Simulation summary

formula	space group	functional	result
Ni2WSi2	I4/mmm	DFT-r2SCAN	unit cell volume 122.5 Å³; number of formula units Z 2
Ta2CSeS	Cm	r2SCAN+rVV10	unit cell volume (Z = 2) 166.0 Å³
TlRb2SbO3	P2_13	DFT-r2SCAN	volume of the conventional unit cell (28 atoms) 665.6 Å³
Ga9Pd3La	C2/m	DFT-r2SCAN	unit cell volume 444.1 Å³; number of atoms in the cell 26
chrysoberyl (Al2BeO4)	-	DFT-HSE06	conventional cell volume (Z = 4) 226.5 Å³; volume per atom 8.090 Å³
Al4Ga2Pt3	P4/mbm	DFT-r2SCAN	cell volume V (Z = 2) 304.0 Å³
ordered ScGa0.5Al0.5O3	R3	DFT-PBEsol	volume of the conventional unit cell (hexagonal axes, 30 atoms) 306.0 Å³; volume per atom 10.20 Å³
AlIrNiMg	F-43m	DFT-r2SCAN	unit cell volume (Z = 4) 213.3 Å³; volume per atom 13.33 Å³
wurtzite MgO	-	DFT-PBEsol	unit cell volume 47.33 Å³; number of formula units Z 2
AgTaHf	P4/nmm	SCAN	unit cell volume 109.8 Å³; number of atoms in the cell 6; volume per atom 18.30 Å³
TiGeTe4	Cmc2_1	r2SCAN+D4	unit-cell volume 687.4 Å³; number of atoms in the cell 24
Hf6CN	P-31c	DFT-r2SCAN	cell volume V (Z = 2) 284.0 Å³
NbO4Cl	P2_1/m	r2SCAN+rVV10	volume of the conventional unit cell 173.6 Å³; number of atoms in the cell 12; volume per atom 14.47 Å³
Ba2GeSe2Te2	P2_1/m	DFT-PBEsol	unit cell volume (14 atoms) 458.1 Å³
LiBiSe2	P-3m1	r2SCANh	unit cell volume (Z = 1) 97.48 Å³
AlB3As4	P-43m	DFT (LDA)	cell volume V 124.8 Å³; number of atoms in the cell 8
LiNbO3	C2/m	SevenNet-0 (machine-learned potential)	volume of the unit cell (20 atoms) 252.0 Å³
Pb3SnS4	R-3m	DFT-HSE06	unit cell volume (hexagonal axes, Z = 3) 625.9 Å³; volume per atom 26.08 Å³
Li2CoSe2	Ibam	DFT-r2SCAN	unit cell volume (20 atoms) 408.0 Å³
NbAs	P4/nmm	HISS	conventional cell volume 67.90 Å³; number of formula units Z 2
CuSbSiTe4	I-4	DFT-PBEsol	volume of the unit cell (14 atoms) 438.0 Å³
Co2TeO3F2	Pnma	r2SCAN+U	volume of the conventional unit cell 402.9 Å³; number of formula units Z 4; volume per atom 12.59 Å³
CoAg4Li2O4	P4_2/nmc	PBE+U	unit-cell volume (22 atoms) 279.2 Å³
AlIrMo6	Pm-3	OFR2	unit cell volume 120.7 Å³; number of atoms in the cell 8
TaAgBa2O5	R3	DFT-r2SCAN	volume of the unit cell (hexagonal axes) 1356 Å³; number of formula units Z 9
MgCa3S4	Pm-3m	DFT-PBEsol	unit cell volume (Z = 1) 170.5 Å³
rock-salt SrSe	Fm-3m	rVV10	unit-cell volume 250.4 Å³; number of formula units Z 4
PdV5	Cmmm	DFT-r2SCAN	unit cell volume 161.2 Å³; number of atoms in the cell 12
Bi2TlRbCs2	Ibam	r2SCAN+rVV10	cell volume (Z = 4) 1125 Å³
MnRbCl4	P2/c	r2SCAN+U	volume of the conventional unit cell (Z = 2) 357.7 Å³
ordered MoS0.75Se0.5Te0.75	P3m1	SCAN+rVV10	unit cell volume 254.0 Å³; number of atoms in the cell 12; volume per atom 21.16 Å³
PtPd3V4	Fmm2	DFT-PBEsol	unit cell volume 437.3 Å³; number of formula units Z 4; volume per atom 13.67 Å³